Simulation summary

r2SCAN predicts that hexagonal SrBi2O6 (space group P63/mcm) has a Sr RMS displacement per axis at 0 K of 0.042 Å, a Bi RMS displacement per axis at 0 K of 0.030 Å and an O RMS displacement per axis at 0 K of 0.060 Å. r2SCAN gives triclinic Zn2(SO3)(SO4) (space group P-1) a Zn RMS displacement per axis at 0 K of 0.046 Å, a S RMS displacement per axis at 0 K of 0.045 Å and an O RMS displacement per axis at 0 K of 0.063 Å. r2SCAN gives CaNi4B (space group P6/mmm) a Ca RMS displacement per axis at 0 K of 0.049 Å, a Ni RMS displacement per axis at 0 K of 0.043 Å and a B RMS displacement per axis at 0 K of 0.058 Å. r2SCAN+rVV10 predicts that orthorhombic CaY2Te4 (space group Imma) has a Ca RMS displacement per axis at 0 K of 0.054 Å, an Y RMS displacement per axis at 0 K of 0.043 Å and a Te RMS displacement per axis at 0 K of 0.040 Å. r2SCAN predicts that shimazakiite-4O (calcium pyroborate) has a Ca RMS displacement per axis at 0 K of 0.047 Å, a B RMS displacement per axis at 0 K of 0.054 Å and an O RMS displacement per axis at 0 K of 0.060 Å. r2SCAN gives rhombohedral PdRhO2 (space group R-3m) a Pd RMS displacement per axis at 0 K of 0.037 Å, a Rh RMS displacement per axis at 0 K of 0.028 Å and an O RMS displacement per axis at 0 K of 0.047 Å. r2SCAN+rVV10 predicts that trigonal Rb3KNa2Bi2 (space group P3m1) has a Rb RMS displacement per axis at 0 K of 0.059 Å, a K RMS displacement per axis at 0 K of 0.074 Å, a Na RMS displacement per axis at 0 K of 0.081 Å and a Bi RMS displacement per axis at 0 K of 0.042 Å. r2SCAN predicts that orthorhombic TlMoO2(PO4) (space group Fddd) has a Tl RMS displacement per axis at 0 K of 0.049 Å, a Mo RMS displacement per axis at 0 K of 0.036 Å, a P RMS displacement per axis at 0 K of 0.040 Å and an O RMS displacement per axis at 0 K of 0.064 Å. r2SCAN gives SrAl2GeO6 (space group C2/c) a Sr RMS displacement per axis at 0 K of 0.044 Å, an Al RMS displacement per axis at 0 K of 0.044 Å, a Ge RMS displacement per axis at 0 K of 0.038 Å and an O RMS displacement per axis at 0 K of 0.060 Å. r2SCAN gives orthorhombic RbLi6(BO3)2F (space group Pnma) a Rb RMS displacement per axis at 0 K of 0.055 Å, a Li RMS displacement per axis at 0 K of 0.080 Å, a B RMS displacement per axis at 0 K of 0.054 Å, an O RMS displacement per axis at 0 K of 0.061 Å and a F RMS displacement per axis at 0 K of 0.075 Å. r2SCAN gives tetragonal ordered Sn0.5Ge0.25Si0.25 (space group I-42d) a Sn RMS displacement per axis at 0 K of 0.039 Å, a Ge RMS displacement per axis at 0 K of 0.042 Å and a Si RMS displacement per axis at 0 K of 0.051 Å. r2SCAN+rVV10 gives monoclinic AgGaTeSe (space group Cc) an Ag RMS displacement per axis at 0 K of 0.054 Å, a Ga RMS displacement per axis at 0 K of 0.046 Å, a Te RMS displacement per axis at 0 K of 0.042 Å and a Se RMS displacement per axis at 0 K of 0.046 Å.